Simulation summary

crystal, space group, functional, result
Pd5InBi, "P4/mmm, #123", DFT-r2SCAN, interband ε_2 at 0.5 eV 28; interband ε_2 at 0.75 eV 75; interband ε_2 at 1 eV 58; interband ε_2 at 1.25 eV 47; interband ε_2 at 1.5 eV 40; interband ε_2 at 2 eV 21
La2Rh2Cu, "Immm, #71", DFT-r2SCAN, lanthanum electric field gradient (V_zz) 7.00 ×10²¹ V/m²; lanthanum electric field gradient (EFG) asymmetry parameter 0.41; abs(C_Q) for La 34.9 MHz; highest pure quadrupole resonance frequency of lanthanum 7.34 MHz; rhodium electric field gradient (V_zz) 15.4 ×10²¹ V/m²; rhodium electric field gradient (EFG) asymmetry parameter 0.40